Computed values

At the r2SCAN meta-GGA level, LiC6 (space group P6/mmm) shows an electron mean free path–resistivity product λρ_0 of 12.7 10⁻¹⁶ Ω m², a ρ0λ along the optimal transport axis of 9.5 10⁻¹⁶ Ω m², a resistivity times electron mean free path along the axis where the product is largest of 40.4 10⁻¹⁶ Ω m² and a transport spin polarization (negative if minority spins dominate) of 0.00 %.